Simulation summary

With r²SCAN, we obtain for Ti3MnRu2O (Fd-3m) a total magnetic moment per atom of 0.0 Bohr magnetons per atom. Calculations on Cd₇Si₈BiAs₄P₁₂ (P1) with r2SCANh yield a total magnetic moment per atom of 0.0 Bohr magnetons per atom. Calculations on Ge3N4 (P-6) with r²SCAN yield a total magnetic moment per atom of 0.0 Bohr magnetons per atom. With r²SCAN, we obtain for Hf3Fe8Ge (R3m) a total magnetic moment per atom of 1.3 Bohr magnetons per atom. Calculations on CdInPSe (R3m) with r²SCAN yield a total magnetic moment per atom of 0.0 Bohr magnetons per atom. Calculations on Pa₂H₂SeS (P-3m1) with r²SCAN yield a total magnetic moment per atom of 0.0 Bohr magnetons per atom. Calculations on RbMnICl2 (P21/m) with r2SCAN+U+rVV10 yield a total magnetic moment per atom of 0.0 Bohr magnetons per atom. Calculations on CsPaOsO₆ (Imma) with r²SCAN yield a total magnetic moment per atom of 0.0 Bohr magnetons per atom. With r2SCAN+U, we obtain for PuP₂O₇ (Pa-3) a total magnetic moment per atom of 0.4 Bohr magnetons per atom. Calculations on C₁₀H₁₂Br₂CuN₄O₂ (P-1) (at 1 GPa) with LDA yield a total magnetic moment per atom of 0.0 Bohr magnetons per atom. Calculations on YB (P4/mmm) with r²SCAN yield a total magnetic moment per atom of 0.1 Bohr magnetons per atom. Calculations on CoCu₂ (P-3m1) (+3% biaxial strain in the (0001) plane, other dimensions held) with mBEEF (remark: doubtful: the run may have ended in a false, metastable or unconverged electronic or spin state) yield a total magnetic moment per atom of 0.6 Bohr magnetons per atom. Calculations on Ba₃NiO₄ (R-3c) (+2.4% uniaxial strain along [11-20], other dimensions held) with r2SCAN+rVV10 yield a total magnetic moment per atom of 0.2 Bohr magnetons per atom. With r²SCAN, we obtain for Ni₆RhPd (P4/mmm) a total magnetic moment per atom of 0.8 Bohr magnetons per atom. Calculations on Re3IBr8 (Cm) with r2SCAN+rVV10 yield a total magnetic moment per atom of 0.0 Bohr magnetons per atom. With PBEsol, we obtain for RuPtCoAl3 (P4mm) (+1.5% biaxial strain in the (001) plane) a total magnetic moment per atom of 0.0 Bohr magnetons per atom. With r²SCAN, we obtain for Cu₅S₄ (I-42m) a total magnetic moment per atom of 0.0 Bohr magnetons per atom. Calculations on Mo₃O₄F₄ (P3m1) with r2SCAN+rVV10 yield a total magnetic moment per atom of 0.0 Bohr magnetons per atom. Calculations on Sc2In3PuTe6 (C2/m) with r2SCAN+rVV10 yield a total magnetic moment per atom of 0.0 Bohr magnetons per atom. With r²SCAN, we obtain for YNiRuGe₂ (I-4m2) a total magnetic moment per atom of 0.0 Bohr magnetons per atom. With r²SCAN, we obtain for HfNbWFe3 (R3m) a total magnetic moment per atom of 0.0 Bohr magnetons per atom. Calculations on YZr₂N₃ (I4/mmm) with r²SCAN yield a total magnetic moment per atom of 0.0 Bohr magnetons per atom. Calculations on Ca₃Co₂O₅ (Pmn2₁) with r2SCAN+U yield a total magnetic moment per atom of 0.0 Bohr magnetons per atom. With r²SCAN, we obtain for CoRh₂Se₄ (C2/m) a total magnetic moment per atom of 0.3 Bohr magnetons per atom.